Computed values

## half-Heusler ScPtSb, ε_biax = -3% in the (110) plane
TPSSh results
computed bandgap: 0.73 eV